DFT results

Crystal & Space group & Theory & Largest longitudinal e [C/m²] & Largest longitudinal d [pC/N] & Largest shear d [pC/N] & Size of hydrostatic d [pC/N] & Largest longitudinal g [mV m/N] & Largest thickness coupling k2 [%] \\
\hline
wurtzite MnSe & - & r2SCAN and HSE06 & 0.20 & 5.3 & 7.6 & 0.7 & 71.3 & 0.6 \\
In3MoO7 & P21, no. 4 & r2SCAN+U and HSE06 & 2.39 & 13.0 & 21.3 & 11.2 & 35.3 & 6.8 \\
SrMnIrO6 & P312, no. 149 & r2SCAN+U and HSE06 & 0.09 & 0.1 & 4.3 & 0.0 & 0.8 & 0.0 \\